| Compound | Space group | Method | Result |
|---|---|---|---|
| NbSSe$_3$W | P3m1 | r2SCAN+rVV10 | unit cell volume (Z = 1) 124.6 Å³ |
| GaO$_7$PSr$_3$ | P6$_3$mc | MACE-MPA-0 (machine-learned potential) | unit cell volume (Z = 2) 397.7 Å³ |